First-principles data

AlSiO<sub>3</sub>(OH) (P2<sub>1</sub>/c, monoclinic) by r²SCAN => isochoric molar heat capacity at 50 K 2.8 J/(mol K), isochoric molar heat capacity at 100 K 16.8 J/(mol K), isochoric molar heat capacity at 200 K 59.5 J/(mol K), isochoric molar heat capacity at 298 K 93.1 J/(mol K), isochoric molar heat capacity at 600 K 139.3 J/(mol K), isochoric molar heat capacity at 1000 K 157.5 J/(mol K)